{"compound": "rhombohedral BaTiO3(11-20) on a tetragonal SnO2(100) substrate", "method": "r2SCAN+rVV10", "ideal work of separation [J/m2]": 1.50, "shortest nearest-neighbor distance across the interface [angstrom]": 2.01, "potential step due to the interface dipole [eV]": -1.79}
{"compound": "trigonal Sb2Te(0001) on a hexagonal InGaO3(0001) substrate", "method": "r2SCAN+rVV10", "remark": "this method failed a lab check: work of separation", "ideal work of separation [J/m2]": 0.33}
{"compound": "rhombohedral Bi2Te2S(0001) on an orthorhombic GeS(100) substrate", "method": "r2SCAN+rVV10", "ideal work of separation [J/m2]": 0.315, "shortest nearest-neighbor distance across the interface [angstrom]": 3.63, "potential step due to the interface dipole [eV]": -0.0350}
{"compound": "cubic TbHg(100) on a defect chalcopyrite ZnIn2Se4(100) substrate", "method": "r2SCAN+rVV10", "remark": "this method failed a lab check: work of separation", "ideal work of separation [J/m2]": 2.47}
{"compound": "cubic KCl(100) on a cubic SnTe(100) substrate", "method": "r2SCAN+rVV10", "ideal work of separation [J/m2]": 0.325, "shortest nearest-neighbor distance across the interface [angstrom]": 3.43, "potential step due to the interface dipole [eV]": -0.852}
{"compound": "P4/nmm CuMnAs(100) on Fm-3m NiSi2(111)", "method": "r2SCAN+rVV10", "ideal work of separation [J/m2]": 2.31, "shortest nearest-neighbor distance across the interface [angstrom]": 2.33, "work function of CuMnAs minus that of NiSi2 [eV]": -0.55}
{"compound": "Pm-3m HoHg(110) on P4/mbm RbAlF4(100), fit 4", "method": "r2SCAN+rVV10", "remark": "this method failed a lab check: work of separation", "ideal work of separation [J/m2]": 0.706}
{"compound": "cubic LaSn3(110) on a tetragonal BaTiO3(110) substrate", "method": "r2SCAN+rVV10", "remark": "this method failed a lab check: work of separation", "ideal work of separation [J/m2]": 1.27}
{"compound": "anti-ThCr2Si2-type Gd2BiO2(101) on an orthorhombic MoP2(111) substrate, coincidence cell 3", "method": "r2SCAN+rVV10", "ideal work of separation [J/m2]": 1.19, "shortest nearest-neighbor distance across the interface [angstrom]": 1.68, "work function of Gd2BiO2 minus that of MoP2 [eV]": -2.60}
{"compound": "hexagonal MnSb(10-10) on a rhombohedral B13C2(01-12) substrate", "method": "r2SCAN+rVV10", "ideal work of separation [J/m2]": 2.31, "shortest nearest-neighbor distance across the interface [angstrom]": 2.10, "work function of MnSb minus that of B13C2 [eV]": -0.527}
{"compound": "cubic Na2S(111) on a cubic GaAs(110) substrate, coincidence cell 3", "method": "r2SCAN+rVV10", "ideal work of separation [J/m2]": 0.254, "shortest nearest-neighbor distance across the interface [angstrom]": 2.90, "potential step due to the interface dipole [eV]": -0.683}
{"compound": "γ-Li3PO4(101) on a cubic BaSnO3(100) substrate", "method": "r2SCAN+rVV10", "ideal work of separation [J/m2]": 1.20, "shortest nearest-neighbor distance across the interface [angstrom]": 1.99, "potential step due to the interface dipole [eV]": 0.412}
{"compound": "monoclinic NbAs2(001) on an orthorhombic HfGeTe4(010) substrate", "method": "r2SCAN+rVV10", "remark": "this method failed a lab check: work of separation", "ideal work of separation [J/m2]": 1.20}
{"compound": "cubic CoAl(110) on a cubic CoGa(110) substrate", "method": "r2SCAN+rVV10", "ideal work of separation [J/m2]": 4.63, "shortest nearest-neighbor distance across the interface [angstrom]": 2.43, "work function of CoAl minus that of CoGa [eV]": -0.0229}
{"compound": "cubic KBr(100) on an anti-Ruddlesden–Popper Ca4Bi2O(001) substrate, coincidence cell 2", "method": "r2SCAN+rVV10", "ideal work of separation [J/m2]": 0.403, "shortest nearest-neighbor distance across the interface [angstrom]": 2.98, "potential step due to the interface dipole [eV]": -1.69}
{"compound": "trigonal La2O3(0001) on a hexagonal Si3N4(0001) substrate", "method": "r2SCAN+rVV10", "ideal work of separation [J/m2]": 3.20, "shortest nearest-neighbor distance across the interface [angstrom]": 1.68, "potential step due to the interface dipole [eV]": -2.21}
{"compound": "Fm-3m Co2MnSi(110) on Fm-3m LiBr(100)", "method": "r2SCAN+rVV10", "remark": "this method failed a lab check: work of separation", "ideal work of separation [J/m2]": 0.362}
{"compound": "orthorhombic KCuO2(110) on a tetragonal CuInS2(101) substrate", "method": "r2SCAN+rVV10", "ideal work of separation [J/m2]": 0.618, "shortest nearest-neighbor distance across the interface [angstrom]": 2.17, "potential step due to the interface dipole [eV]": -2.39}
{"compound": "monoclinic Ta2O5(111) on a tetragonal AgYTe2(100) substrate", "method": "r2SCAN+rVV10", "ideal work of separation [J/m2]": 0.76, "shortest nearest-neighbor distance across the interface [angstrom]": 2.15, "potential step due to the interface dipole [eV]": -1.20}
{"compound": "tetragonal MgF2(110) on a CsCl-type TlCl(110) substrate", "method": "r2SCAN+rVV10", "ideal work of separation [J/m2]": 0.482, "shortest nearest-neighbor distance across the interface [angstrom]": 2.49, "potential step due to the interface dipole [eV]": 1.14}
{"compound": "CsCl-type ThTe(110) on an orthorhombic Si2N2O(110) substrate", "method": "r2SCAN+rVV10", "remark": "this method failed a lab check: work of separation", "ideal work of separation [J/m2]": 2.30}
{"compound": "Cmcm Y3Ge4(001) on Pnma Sr2Si(001)", "method": "r2SCAN+rVV10", "remark": "this method failed a lab check: work of separation", "ideal work of separation [J/m2]": 1.39}
{"compound": "cubic InP(110) on a tetragonal Cu2HgSiTe4(001) substrate", "method": "r2SCAN+rVV10", "ideal work of separation [J/m2]": 0.55, "shortest nearest-neighbor distance across the interface [angstrom]": 2.20, "potential step due to the interface dipole [eV]": 0.04}
{"compound": "Fm-3m HfN(100) on Imma BaAg2(011)", "method": "r2SCAN+rVV10", "ideal work of separation [J/m2]": 1.23, "shortest nearest-neighbor distance across the interface [angstrom]": 2.54, "work function of HfN minus that of BaAg2 [eV]": -0.0838}